Calculated properties

At the DFT-r2SCAN level, rhombohedral HgSiF6 (mercuric silicofluoride) (space group No. 148) shows a conventional cell volume (hexagonal axes) of 299.0 Å³ and a number of formula units Z of 3.